Calculated properties

Q: What does MACE-MPA-0 (machine-learned potential) give for Ba3Sr3B2P2O6 (P-6m2, hexagonal)?
A: The unit cell volume (16 atoms) is 331.7 Å³ and the volume per atom is 20.73 Å³.

Q: What does DFT-HSE06 give for Cu3In (I4/mmm)?
A: The cell volume (8 atoms) is 114.4 Å³.

Task: estimate the DFT-PBE result for Pb4Si5Ge3 (P3m1, trigonal).
Answer: unit cell volume 335.8 Å³ and number of formula units Z 1

Q: What does HSE06+D3 give for Hg3GeO2F6 (P-3m1)?
A: The volume of the conventional unit cell is 197.3 Å³, the number of atoms in the cell is 12 and the volume per atom is 16.44 Å³.

Task: estimate the SevenNet-0 (machine-learned potential) result for B2 ScRu.
Answer: volume of the conventional unit cell 33.17 Å³ and number of formula units Z 1

Task: estimate the r2SCAN0+SOC result for Cd4MgZnSe5Te (Cm).
Answer: unit cell volume 675.0 Å³, number of atoms in the cell 24 and volume per atom 28.12 Å³

Task: estimate the HSE12s result for RuIrO4 (Cmmm).
Answer: cell volume (Z = 2) 122.2 Å³ and volume per atom 10.18 Å³

Q: What does DFT-r2SCAN give for RuCuAl2 (Cmme)?
A: The unit-cell volume is 210.9 Å³ and the number of formula units Z is 4.

Task: estimate the PET-OMat-S (machine-learned potential) result for Hg4S3Se (Cm, monoclinic).
Answer: conventional cell volume 446.5 Å³ and number of formula units Z 2

Task: estimate the MACE-MPA-0 (machine-learned potential) result for Cu4Ga3Sn3 (P3m1, trigonal).
Answer: volume of the conventional unit cell (10 atoms) 188.6 Å³ and volume per atom 18.86 Å³

Q: What does DFT-r2SCAN give for rock-salt ThC (Fm-3m, cubic)?
A: The unit cell volume is 154.3 Å³ and the number of formula units Z is 4.

Q: What does BLYP give for L12 YPd3 (Pm-3m)?
A: The unit cell volume (Z = 1) is 74.44 Å³ and the volume per atom is 18.61 Å³.

Q: What does DFT-r2SCAN give for AgAsTeO6 (P-31c, trigonal)?
A: The unit cell volume (18 atoms) is 231.7 Å³.

Task: estimate the r2SCAN+rVV10 result for Na2MnSnS4 (C2, monoclinic).
Answer: cell volume 365.1 Å³ and number of formula units Z 2

Task: estimate the PET-MAD-S 1.6 (machine-learned potential) result for VHf2NbC4 (Cmmm).
Answer: unit cell volume 180.7 Å³, number of atoms in the cell 16 and volume per atom 11.30 Å³

Q: What does DFT-r2SCAN give for V2Rh6B (Fm-3m)?
A: The cell volume V is 472.7 Å³ and the number of formula units Z is 4.